Computed values

compound & space group & system & functional & remark & result \\
\hline
Mg₄IrPdIn₂ & P-6m2, no. 187 & - & DFT (PBEsol) & - & N(E) within ~0.2 eV of EF 0.499 states/eV per atom; arithmetic mean of the Voigt and Reuss shear moduli 29.10 GPa; VRH-averaged elastic modulus E 78.28 GPa; elastic constant C11 149.4 GPa; elastic constant C12 98.18 GPa; elastic constant C13 39.75 GPa \\
ZrNi₂Hg₃ & P6/mmm, no. 191 & - & r2SCAN meta-GGA & - & N(E) within ~0.2 eV of EF 0.677 states/eV per atom \\
VMo₄Ir₅(1 1 0) surface & P4/mmm, no. 123 & 3.9 Å slab & DFT (PBEsol) & - & N(E) within ~0.2 eV of EF 1.084 states/eV per atom \\
FeNi₄Zn₂Sn & P4/mmm, no. 123 & - & r2SCAN meta-GGA & not the ground state & N(E) within ~0.2 eV of EF 0.549 states/eV per atom; degree of spin polarisation around EF -35.99 %; max. atomic spin moment ms 3.208 Bohr magnetons \\
LaTiNiAs₂ & I-4m2, no. 119 & using the SrTiNiAs₂ cell parameters & DFT-LDA & - & N(E) within ~0.2 eV of EF 0.999 states/eV per atom \\
NiB(1 1 0) surface & I4₁/amd, no. 141 & 4.1 Å slab & TM & - & N(E) within ~0.2 eV of EF 0.366 states/eV per atom \\
β-Sn & I41/amd & -2.4% uniaxial strain along [100] & HSE12s & - & N(E) within ~0.2 eV of EF 0.402 states/eV per atom; Fermi velocity averaged over the Fermi surface 14.46 10⁵ m/s; σ_uniaxial (tensile > 0) -1.380 GPa \\
Ba₂TaO₄ & I4/mmm, no. 139 & at 2 GPa & DFT-LDA & - & N(E) within ~0.2 eV of EF 0.283 states/eV per atom \\
TiCo & Pm-3m, no. 221 & - & DFT (PBEsol) & - & N(E) within ~0.2 eV of EF 1.181 states/eV per atom; Fermi velocity averaged over the Fermi surface 3.217 10⁵ m/s; degree of spin polarisation around EF 7.10 %; max. atomic spin moment ms 0.693 Bohr magnetons; MCA energy (positive for easy-axis anisotropy) 0.000 meV per atom; MAE density (easy axis if positive) 0.000 MJ/m³ \\
Zr5Li & P4/mmm & - & MS-PBEl & - & N(E) within ~0.2 eV of EF 1.136 states/eV per atom \\
A15 Mo & - & - & r2SCAN meta-GGA & - & N(E) within ~0.2 eV of EF 0.522 states/eV per atom \\
Ti₃Co₂Au₃ & P-62m, no. 189 & - & DFT (PBEsol) & - & N(E) within ~0.2 eV of EF 0.760 states/eV per atom \\
CaMgCo4 & F-43m & -0.75% uniaxial strain along [001] & DFT (PBEsol) & - & N(E) within ~0.2 eV of EF 1.220 states/eV per atom; degree of spin polarisation around EF -73.36 %; max. atomic spin moment ms 1.479 Bohr magnetons; MCA energy (positive for easy-axis anisotropy) -0.013 meV per atom; MAE density (easy axis if positive) -0.156 MJ/m³; local orbital moment on the most magnetic species 0.095 Bohr magnetons \\
VMo5 & Cmmm & - & HSE06 hybrid DFT & - & N(E) within ~0.2 eV of EF 0.429 states/eV per atom; arithmetic mean of the Voigt and Reuss shear moduli 134.4 GPa; VRH-averaged elastic modulus E 346.8 GPa; Voigt-Reuss-Hill Poisson ratio ν_VRH 0.291; speed of sound (longitudinal, polycrystalline) 6.818 km/s; polycrystalline transverse sound velocity 3.704 km/s \\
Sc₂Ru₃Ir & R-3m, no. 166 & - & mBEEF & - & N(E) within ~0.2 eV of EF 0.806 states/eV per atom \\
BaAgGa & P4/nmm, no. 129 & - & WC & - & N(E) within ~0.2 eV of EF 0.685 states/eV per atom \\